Calculated properties

CsSeTl in P4/nmm; HSE06; unit-cell volume 236.8 Å³; number of formula units Z 2; volume per atom 39.47 Å³